{"formula": "LiTl2FeF6", "sg": "Fm-3m", "case": "element: Li", "xc": "harmonic phonons (r2SCAN, with PBEsol+U's Born charges)", "upper bound over lower bound of the lowest forbidden phonon frequency range (DFT-r2SCAN, 1 if there is none)": 1.05, "phonon zero-point energy computed with the r2SCAN functional [meV per atom]": 37.7, "vib. entropy (298 K, r2SCAN) [J/(mol K)]": 329, "r2SCAN harmonic phonon heat capacity at 298 K [J/(mol K)]": 225, "average vibrational frequency of Li (r2SCAN) [1/cm]": 211, "mean force constant of Li (r2SCAN) [N/m]": 21}
{"formula": "HfAl2Ge", "sg": "I4/mmm", "xc": "r2SCAN, harmonic", "upper bound over lower bound of the lowest forbidden phonon frequency range (DFT-r2SCAN, 1 if there is none)": 1, "phonon zero-point energy computed with the r2SCAN functional [meV per atom]": 36.4, "vib. entropy (298 K, r2SCAN) [J/(mol K)]": 119.6}
{"formula": "Th3SeS2", "sg": "P-3m1", "xc": "r2SCAN, harmonic", "upper bound over lower bound of the lowest forbidden phonon frequency range (DFT-r2SCAN, 1 if there is none)": 1.74, "phonon zero-point energy computed with the r2SCAN functional [meV per atom]": 30.6, "vib. entropy (298 K, r2SCAN) [J/(mol K)]": 219.6}
{"formula": "KZn4P3", "sg": "R-3m", "xc": "r2SCAN, harmonic", "upper bound over lower bound of the lowest forbidden phonon frequency range (DFT-r2SCAN, 1 if there is none)": 1, "phonon zero-point energy computed with the r2SCAN functional [meV per atom]": 32.5, "vib. entropy (298 K, r2SCAN) [J/(mol K)]": 281.6}
{"formula": "Li2NiIn2O5", "sg": "C2/c", "xc": "harmonic phonons (r2SCAN, with PBEsol+U's Born charges)", "upper bound over lower bound of the lowest forbidden phonon frequency range (DFT-r2SCAN, 1 if there is none)": 1, "phonon zero-point energy computed with the r2SCAN functional [meV per atom]": 58.2, "vib. entropy (298 K, r2SCAN) [J/(mol K)]": 204, "r2SCAN harmonic phonon heat capacity at 298 K [J/(mol K)]": 203, "volumetric heat capacity at 298 K in the harmonic approximation (r2SCAN) [MJ/(m³·K)]": 3.26}
{"formula": "Hf3CdC2", "sg": "P6_3/mmc", "xc": "r2SCAN, harmonic", "upper bound over lower bound of the lowest forbidden phonon frequency range (DFT-r2SCAN, 1 if there is none)": 2.34, "phonon zero-point energy computed with the r2SCAN functional [meV per atom]": 52.4, "vib. entropy (298 K, r2SCAN) [J/(mol K)]": 163.8}
{"formula": "LiSc2O3", "sg": "C2/m", "xc": "r2SCAN, harmonic", "upper bound over lower bound of the lowest forbidden phonon frequency range (DFT-r2SCAN, 1 if there is none)": 1, "phonon zero-point energy computed with the r2SCAN functional [meV per atom]": 62.3, "vib. entropy (298 K, r2SCAN) [J/(mol K)]": 103.8}
{"formula": "Ca7YPd8", "sg": "Pm-3m", "xc": "r2SCAN, harmonic", "upper bound over lower bound of the lowest forbidden phonon frequency range (DFT-r2SCAN, 1 if there is none)": 1.11, "phonon zero-point energy computed with the r2SCAN functional [meV per atom]": 22.1, "vib. entropy (298 K, r2SCAN) [J/(mol K)]": 682}
{"formula": "half-Heusler ZrNiSn", "sg": "F-43m", "xc": "r2SCAN, harmonic", "upper bound over lower bound of the lowest forbidden phonon frequency range (DFT-r2SCAN, 1 if there is none)": 1, "phonon zero-point energy computed with the r2SCAN functional [meV per atom]": 32.6, "vib. entropy (298 K, r2SCAN) [J/(mol K)]": 93.6}
{"formula": "Sc3Cu3Sb4", "sg": "I-43d", "xc": "r2SCAN, harmonic", "upper bound over lower bound of the lowest forbidden phonon frequency range (DFT-r2SCAN, 1 if there is none)": 1, "phonon zero-point energy computed with the r2SCAN functional [meV per atom]": 27.0, "vib. entropy (298 K, r2SCAN) [J/(mol K)]": 363}
{"formula": "Sc4SbTe3", "sg": "P6_3/mmc", "case": "element: Te", "xc": "r2SCAN+rVV10, harmonic", "upper bound over lower bound of the lowest forbidden phonon frequency range (DFT-r2SCAN, 1 if there is none)": 1.24, "phonon zero-point energy computed with the r2SCAN functional [meV per atom]": 27.8, "vib. entropy (298 K, r2SCAN) [J/(mol K)]": 288.0, "average vibrational frequency of Te (r2SCAN) [1/cm]": 114, "mean force constant of Te (r2SCAN) [N/m]": 112, "square root of the one-axis MSD of tellurium atoms at 0 K calculated with the r²SCAN functional [Å]": 0.0365}
{"formula": "PrTiN2", "sg": "Pmmn", "xc": "r2SCAN, harmonic", "upper bound over lower bound of the lowest forbidden phonon frequency range (DFT-r2SCAN, 1 if there is none)": 1.04, "phonon zero-point energy computed with the r2SCAN functional [meV per atom]": 60.2, "vib. entropy (298 K, r2SCAN) [J/(mol K)]": 83.6}
{"formula": "Sr3TaAs3O", "sg": "Pnma", "xc": "r2SCAN, harmonic", "upper bound over lower bound of the lowest forbidden phonon frequency range (DFT-r2SCAN, 1 if there is none)": 1.35, "phonon zero-point energy computed with the r2SCAN functional [meV per atom]": 31.8, "vib. entropy (298 K, r2SCAN) [J/(mol K)]": 289.6}
{"formula": "Sr3MgAs6O18I2", "sg": "P3", "xc": "r2SCAN+rVV10, harmonic", "upper bound over lower bound of the lowest forbidden phonon frequency range (DFT-r2SCAN, 1 if there is none)": 1, "phonon zero-point energy computed with the r2SCAN functional [meV per atom]": 75.0, "vib. entropy (298 K, r2SCAN) [J/(mol K)]": 558}
{"formula": "In2Te", "sg": "P-3m1", "measured": "In2Te (phase not stated): standard entropy 157 J/(mol K) (298 K)", "xc": "r2SCAN+rVV10, harmonic", "upper bound over lower bound of the lowest forbidden phonon frequency range (DFT-r2SCAN, 1 if there is none)": 1, "phonon zero-point energy computed with the r2SCAN functional [meV per atom]": 14.3, "vib. entropy (298 K, r2SCAN) [J/(mol K)]": 155.1}
{"formula": "NaBaP", "sg": "P-62m", "case": "element: Ba", "xc": "r2SCAN+rVV10, harmonic", "upper bound over lower bound of the lowest forbidden phonon frequency range (DFT-r2SCAN, 1 if there is none)": 1.13, "phonon zero-point energy computed with the r2SCAN functional [meV per atom]": 26.2, "vib. entropy (298 K, r2SCAN) [J/(mol K)]": 112.8, "average vibrational frequency of Ba (r2SCAN) [1/cm]": 82, "mean force constant of Ba (r2SCAN) [N/m]": 63, "square root of the one-axis MSD of barium atoms at 0 K calculated with the r²SCAN functional [Å]": 0.0414}
{"formula": "SbSe2", "sg": "C2/m", "xc": "r2SCAN+rVV10, harmonic", "upper bound over lower bound of the lowest forbidden phonon frequency range (DFT-r2SCAN, 1 if there is none)": 1.11, "phonon zero-point energy computed with the r2SCAN functional [meV per atom]": 22.7, "vib. entropy (298 K, r2SCAN) [J/(mol K)]": 127.2}
{"formula": "YCu4Au8", "sg": "I4/mmm", "xc": "r2SCAN, harmonic", "upper bound over lower bound of the lowest forbidden phonon frequency range (DFT-r2SCAN, 1 if there is none)": 1.07, "phonon zero-point energy computed with the r2SCAN functional [meV per atom]": 20.2, "vib. entropy (298 K, r2SCAN) [J/(mol K)]": 578}
{"formula": "Zn2VO4", "sg": "P4122", "xc": "harmonic phonons (r2SCAN, with PBEsol+U's Born charges)", "upper bound over lower bound of the lowest forbidden phonon frequency range (DFT-r2SCAN, 1 if there is none)": 1, "phonon zero-point energy computed with the r2SCAN functional [meV per atom]": 62.8, "vib. entropy (298 K, r2SCAN) [J/(mol K)]": 141.4, "r2SCAN harmonic phonon heat capacity at 298 K [J/(mol K)]": 137.2, "volumetric heat capacity at 298 K in the harmonic approximation (r2SCAN) [MJ/(m³·K)]": 3.079}
{"formula": "KWO3", "sg": "Pm-3m", "xc": "r2SCAN+rVV10, harmonic", "upper bound over lower bound of the lowest forbidden phonon frequency range (DFT-r2SCAN, 1 if there is none)": 1.13, "phonon zero-point energy computed with the r2SCAN functional [meV per atom]": 66.4, "vib. entropy (298 K, r2SCAN) [J/(mol K)]": 91.5, "octahedral rotation mode frequency (r2SCAN, negative means imaginary) [1/cm]": 206}
{"formula": "Hg2Ta2O7", "sg": "Fd-3m", "xc": "r2SCAN, harmonic", "upper bound over lower bound of the lowest forbidden phonon frequency range (DFT-r2SCAN, 1 if there is none)": 1.1, "phonon zero-point energy computed with the r2SCAN functional [meV per atom]": 56.2, "vib. entropy (298 K, r2SCAN) [J/(mol K)]": 288}
{"formula": "KBiF4", "sg": "Pnma", "case": "element: F", "xc": "r2SCAN, harmonic", "upper bound over lower bound of the lowest forbidden phonon frequency range (DFT-r2SCAN, 1 if there is none)": 1, "phonon zero-point energy computed with the r2SCAN functional [meV per atom]": 37.2, "vib. entropy (298 K, r2SCAN) [J/(mol K)]": 184.2, "r2SCAN F phonon band center [1/cm]": 239, "mean force constant of F (r2SCAN) [N/m]": 72}
{"formula": "Ru3OsGa4Al4", "sg": "P4mm", "xc": "r2SCAN, harmonic", "upper bound over lower bound of the lowest forbidden phonon frequency range (DFT-r2SCAN, 1 if there is none)": 1.06, "phonon zero-point energy computed with the r2SCAN functional [meV per atom]": 41.8, "vib. entropy (298 K, r2SCAN) [J/(mol K)]": 313}
{"formula": "CrMnB3", "sg": "Cmcm", "xc": "r2SCAN, harmonic", "upper bound over lower bound of the lowest forbidden phonon frequency range (DFT-r2SCAN, 1 if there is none)": 1.27, "phonon zero-point energy computed with the r2SCAN functional [meV per atom]": 86.5, "vib. entropy (298 K, r2SCAN) [J/(mol K)]": 67.5, "volumetric heat capacity at 298 K in the harmonic approximation (r2SCAN) [MJ/(m³·K)]": 3.417}
{"formula": "Sc2Ti2O7", "sg": "C2/m", "xc": "r2SCAN, harmonic", "upper bound over lower bound of the lowest forbidden phonon frequency range (DFT-r2SCAN, 1 if there is none)": 1.02, "phonon zero-point energy computed with the r2SCAN functional [meV per atom]": 72.0, "vib. entropy (298 K, r2SCAN) [J/(mol K)]": 194}
{"formula": "B20 nickel monosilicide (NiSi)", "measured": "NiSi (Pnma): standard entropy 44.4 J/(mol K) (298 K)", "xc": "r2SCAN, harmonic", "upper bound over lower bound of the lowest forbidden phonon frequency range (DFT-r2SCAN, 1 if there is none)": 1.13, "phonon zero-point energy computed with the r2SCAN functional [meV per atom]": 44.0, "vib. entropy (298 K, r2SCAN) [J/(mol K)]": 50.8}
{"formula": "KI3 (potassium triiodide)", "sg": "Pnma", "case": "element: K", "xc": "r2SCAN, harmonic", "upper bound over lower bound of the lowest forbidden phonon frequency range (DFT-r2SCAN, 1 if there is none)": 1.07, "phonon zero-point energy computed with the r2SCAN functional [meV per atom]": 12.3, "vib. entropy (298 K, r2SCAN) [J/(mol K)]": 229.2, "average vibrational frequency of K (r2SCAN) [1/cm]": 67, "mean force constant of K (r2SCAN) [N/m]": 11, "square root of the one-axis MSD of potassium atoms at 0 K calculated with the r²SCAN functional [Å]": 0.0855}
{"formula": "ZnAl2S4 (zinc aluminum sulfide)", "sg": "P2_1", "xc": "r2SCAN, harmonic", "upper bound over lower bound of the lowest forbidden phonon frequency range (DFT-r2SCAN, 1 if there is none)": 1.06, "phonon zero-point energy computed with the r2SCAN functional [meV per atom]": 47.9, "vib. entropy (298 K, r2SCAN) [J/(mol K)]": 189.0}
{"formula": "NaBiSe2", "sg": "R-3m", "xc": "r2SCAN+rVV10, harmonic", "upper bound over lower bound of the lowest forbidden phonon frequency range (DFT-r2SCAN, 1 if there is none)": 1, "phonon zero-point energy computed with the r2SCAN functional [meV per atom]": 20.9, "vib. entropy (298 K, r2SCAN) [J/(mol K)]": 171.2}
{"formula": "KVO3 (potassium vanadium trioxide)", "sg": "Pbcm", "xc": "r2SCAN, harmonic", "upper bound over lower bound of the lowest forbidden phonon frequency range (DFT-r2SCAN, 1 if there is none)": 1.26, "phonon zero-point energy computed with the r2SCAN functional [meV per atom]": 65.8, "vib. entropy (298 K, r2SCAN) [J/(mol K)]": 126.0}
{"formula": "NiIr3", "sg": "Pm-3m", "case": "element: Ni", "xc": "r2SCAN, harmonic", "upper bound over lower bound of the lowest forbidden phonon frequency range (DFT-r2SCAN, 1 if there is none)": 1, "phonon zero-point energy computed with the r2SCAN functional [meV per atom]": 28.2, "vib. entropy (298 K, r2SCAN) [J/(mol K)]": 138.4, "average vibrational frequency of Ni (r2SCAN) [1/cm]": 200, "mean force constant of Ni (r2SCAN) [N/m]": 141, "square root of the one-axis MSD of nickel atoms at 0 K calculated with the r²SCAN functional [Å]": 0.0386}
{"formula": "MgAl2SiAs4", "sg": "I-42m", "xc": "r2SCAN, harmonic", "upper bound over lower bound of the lowest forbidden phonon frequency range (DFT-r2SCAN, 1 if there is none)": 1.28, "phonon zero-point energy computed with the r2SCAN functional [meV per atom]": 43.7, "vib. entropy (298 K, r2SCAN) [J/(mol K)]": 218.4}